DFT results

We ran r²SCAN+rVV10 on K3BCl6 (C2/m, #12) and found that its volume of the conventional unit cell (40 atoms) is 1158 Å³.
When MnZnCr4O8 (I-4m2, #119) is calculated with PBE+U, the volume of the conventional unit cell is 310.8 Å³ and the number of formula units Z is 2.
We ran DFT (r2SCAN) on Cs2IF (P4/mmm, #123) and found that its volume of the conventional unit cell is 192.5 Å³ and its number of atoms in the cell is 4.
When gamma-TiAl is calculated with DFT (PBE), the volume of the conventional unit cell is 32.42 Å³, the number of atoms in the cell is 2 and the volume per atom is 16.21 Å³.
When Ti5PtBi2 (I4/mcm) is calculated with DFT (PBE), the volume of the conventional unit cell is 608.6 Å³, the number of formula units Z is 4 and the volume per atom is 19.02 Å³.
When Sn3SeTe2 (C2/m) is calculated with DFT (r2SCAN), the volume of the conventional unit cell is 734.0 Å³ and the number of formula units Z is 4.
When WPdNi2 (I-4m2, #119) is calculated with EAM (force field), the volume of the conventional unit cell (Z = 2) is 106.4 Å³.
When LuFeGe2 (Cmcm, #63) is calculated with MACE-MPA-0 (machine-learned potential), the volume of the conventional unit cell (16 atoms) is 287.2 Å³.
When ordered Hf0.75Zr0.25Ge (Cm, #8) is calculated with PET-OMAD-S (machine-learned potential), the volume of the conventional unit cell is 288.0 Å³ and the number of atoms in the cell is 16.
When MoB3 (R-3m, #166) is calculated with hybrid DFT (HSE06), the volume of the conventional unit cell (hexagonal axes) is 216.6 Å³ and the number of formula units Z is 6.
When Ti2SiH (I4/mcm, #140) is calculated with DFT (r2SCAN), the volume of the conventional unit cell (16 atoms) is 191.5 Å³.
When Rh3AuZn4 (Pmmm) is calculated with DFT (r2SCAN), the volume of the conventional unit cell is 110.4 Å³ and the number of formula units Z is 1.
We ran MS1 on Ru2AgCu5 (P4/mmm, #123) and found that its volume of the conventional unit cell (8 atoms) is 101.8 Å³.
When RbPbMn2I8 (P-3) is calculated with r²SCAN+U+rVV10, the volume of the conventional unit cell (Z = 1) is 500.3 Å³.
When scheelite-type NaBiW2O8 (I-4, #82) is calculated with DFT (r2SCAN), the volume of the conventional unit cell is 317.5 Å³ and the number of formula units Z is 2.
We ran r²SCAN+rVV10 on C2GeSi (R3m) and found that its volume of the conventional unit cell (hexagonal axes, 24 atoms) is 287.7 Å³.
When Mn3Rh (C2221) is calculated with DFT (r2SCAN), the volume of the conventional unit cell (Z = 8) is 449.6 Å³.
When Cs3C14 (C2/m, #12) is calculated with r²SCAN+rVV10, the volume of the conventional unit cell is 441.0 Å³ and the number of atoms in the cell is 34.
We ran DFT (r2SCAN) on Th2CI3 (C2/m, #12) and found that its volume of the conventional unit cell is 845.3 Å³ and its number of formula units Z is 4.
When ZnCrTiSe3S (P4_1, #76) is calculated with HSE06+D3, the volume of the conventional unit cell is 556.6 Å³ and the number of formula units Z is 4.
When Au3C (R-3m, #166) is calculated with hybrid DFT (HSE06), the volume of the conventional unit cell (hexagonal axes, Z = 3) is 230.7 Å³.
We ran hybrid DFT (HSE06) on HfZr2Ru3Co3Al3 (Imm2, #44) and found that its volume of the conventional unit cell is 344.0 Å³ and its number of atoms in the cell is 24.
When Sn2TiTe6 (C2/m, #12) is calculated with rVV10, the volume of the conventional unit cell (Z = 2) is 572.1 Å³.
When BaCr2As2 (I4/mmm, #139) is calculated with MACE-MPA-0 (machine-learned potential) (remark: not the ground state; doubtful: it relaxed to a cell whose proportions differ from the given one's by over 8%), the volume of the conventional unit cell is 208.7 Å³, the number of formula units Z is 2 and the volume per atom is 20.87 Å³.